Simulation summary

compound & symmetry & functional & result \\
\hline
LiRuSe$_{3}$ & R-3 & SevenNet-l3i5 (machine-learned potential) & volume of the unit cell (hexagonal axes) 596.2 Å³; number of formula units Z 6 \\
Ni$_{3}$CdZn$_{2}$ & P4/mmm & r2SCAN & volume of the unit cell (6 atoms) 75.48 Å³ \\
tetragonal Mo1 Ru4 Ta1 Ti2 & P4/mmm & PBE & volume of the unit cell 120.8 Å³; number of atoms in the cell 8 \\
Sr$_{2}$BiF$_{2}$ & I4/mmm & PET-MAD-S 1.6 (machine-learned potential) & volume of the unit cell (Z = 2) 236.4 Å³ \\
Fr2AgPuBr6 & Fm-3m & r²SCAN+rVV10 & volume of the unit cell 1449 Å³; number of atoms in the cell 40 \\
Al$_{6}$PAs$_{4}$Sb & Pmm2 & GFN1-xTB (tight binding) & volume of the unit cell 265.9 Å³; number of formula units Z 1 \\
YNiSiN & P4/nmm & r2SCAN & volume of the unit cell (Z = 2) 108.3 Å³ \\
ReOs & Pnma & PBE & volume of the unit cell 116.6 Å³; number of formula units Z 4 \\
VMoS2Se2 & C2/m & rev-vdW-DF2 & volume of the unit cell (12 atoms) 224.0 Å³ \\
Be$_{2}$Cd$_{3}$SSe$_{4}$ & Imm2 & PBEsol & volume of the unit cell 449.3 Å³; number of formula units Z 2 \\
hexagonal WSi$_{2}$ & P6$_{4}$22 & SCAN & volume of the unit cell (9 atoms) 118.7 Å³ \\
YLaAl2O6 & P-3m1 & SevenNet-l3i5 (machine-learned potential) & volume of the unit cell (Z = 1) 128.9 Å³ \\
InAuCu$_{2}$Sn$_{8}$ & I4/mmm & r²SCAN+rVV10 & volume of the unit cell (Z = 2) 590.1 Å³; volume per atom 24.59 Å³ \\
HgMnO$_{3}$ & Pnma & r²SCAN+U & volume of the unit cell (20 atoms) 214.4 Å³; volume per atom 10.72 Å³ \\
antifluorite Mg$_{2}$Ge & - & PBEsol & volume of the unit cell (12 atoms) 257.1 Å³ \\
CsNaNpBr$_{6}$ & P-31c & r²SCAN+U & volume of the unit cell (18 atoms) 775.8 Å³; volume per atom 43.10 Å³ \\